Calculated properties

rev-vdW-DF2 predicts that dry ice (CO$_2$) has a cell volume of 170.2 Å³, a number of atoms in the cell of 12 and a volume per atom of 14.18 Å³. r²SCAN predicts that rutile GeO$_2$ in P4$_2$/mnm, tetragonal has a volume of the unit cell of 55.84 Å³ and a number of formula units Z of 2. r²SCAN predicts that Au$_2$MnPt$_5$ in I4/mmm, tetragonal has a conventional cell volume of 251.2 Å³ and a number of formula units Z of 2. r2SCAN0 predicts that monticellite (CaMgSiO4) in Pnma has a unit cell volume of 335.2 Å³, a number of formula units Z of 4 and a volume per atom of 11.97 Å³. r2SCAN+rVV10 predicts that Nd2CoNiSi2 in P-4m2 has a unit cell volume (6 atoms) of 113.4 Å³. r²SCAN predicts that In3Zr4SnTe4 in Pmmm has a unit-cell volume (12 atoms) of 291.1 Å³. GGA-PBE predicts that Na$_2$S in P$\bar{6}$2m, hexagonal has a volume of the conventional unit cell (Z = 3) of 194.0 Å³. SCAN gives B20 RhGe in P213 a unit-cell volume of 117.7 Å³, a number of atoms in the cell of 8 and a volume per atom of 14.72 Å³. LAK gives C$_2$GeSn in P$\bar{4}$m2, tetragonal a volume of the conventional unit cell (4 atoms) of 57.68 Å³. PET-MAD-S 1.6 (machine-learned potential) gives In3Al2AsSb4 in R3m a volume of the conventional unit cell (hexagonal axes) of 939.2 Å³ and a number of atoms in the cell of 30. GGA-PBEsol gives CoTaV in Ima2, orthorhombic a cell volume of 164.3 Å³, a number of atoms in the cell of 12 and a volume per atom of 13.69 Å³. MACE-MPA-0 (machine-learned potential) predicts that hexagonal close-packed Na has a volume of the conventional unit cell (2 atoms) of 72.93 Å³. r²SCAN gives fluorite-type F$_2$Ra a cell volume V of 261.0 Å³ and a number of formula units Z of 4. OFR2 predicts that antiperovskite Cr$_3$NPt (remark: not the ground state; doubtful) has a unit-cell volume (5 atoms) of 54.88 Å³ and a volume per atom of 10.98 Å³. r²SCAN gives Ag$_2$AlGe$_3$Sn$_3$ in P$\bar{3}$m1, trigonal a cell volume V (72 atoms) of 1797 Å³. optB88-vdW predicts that GePdTi in P$\bar{6}$2m, hexagonal has a volume of the unit cell (9 atoms) of 143.6 Å³. r²SCAN gives CuLiSe in P4/nmm, tetragonal a volume of the unit cell of 94.62 Å³ and a number of atoms in the cell of 6. MACE-MPA-0 (machine-learned potential) predicts that Bi2AlFeO6 in Amm2 has a volume of the conventional unit cell (20 atoms) of 286.6 Å³ and a volume per atom of 14.33 Å³. GGA-PBEsol gives Al$_3$Ga$_2$N$_4$P$_2$Sc in Cm, monoclinic a cell volume of 342.9 Å³ and a number of formula units Z of 2. PBE+D3 predicts that antifluorite Mg$_2$Sn has a volume of the unit cell of 305.0 Å³ and a number of formula units Z of 4. r²SCAN predicts that LaYBiSe in Cm has a cell volume of 240.4 Å³, a number of formula units Z of 2 and a volume per atom of 30.05 Å³. GGA-PBEsol predicts that In$_2$Ni$_6$Sc$_3$Zn in Immm, orthorhombic has a conventional cell volume of 342.1 Å³, a number of atoms in the cell of 24 and a volume per atom of 14.26 Å³. MACE-MPA-0 (machine-learned potential) gives Ca$_3$Zn in Cmcm, orthorhombic a cell volume of 541.3 Å³ and a number of atoms in the cell of 16. PET-OMat-S (machine-learned potential) gives Cd3HgTe4 in R3m a conventional cell volume (hexagonal axes, 24 atoms) of 876.7 Å³.